Simulation summary

DFT-HSE06 predicts that a substitutional F impurity at the Te site in monoclinic GeTe₄Y₄ (space group C2/m) (crystallographic site 4i, (x, y, z) = (0.4, 0, 0.6)) has a (0/+) charge transition level above the VBM of 0.17 eV and a donor ionization energy (0/+) of 0.00 eV.